Simulation summary

According to PW91, BaLa2TiO6 (R32) has a volume of the unit cell (hexagonal axes, 30 atoms) of 547.2 Å³.